DFT results

Compound; Space group; Method; Sommerfeld coefficient γ [mJ/(mol K²)]
CoPt3Cu8Al2; Pm; PBEsol+DMFT; 38.82
TiPtAuCu; I-4m2; PBEsol+DMFT; 7.232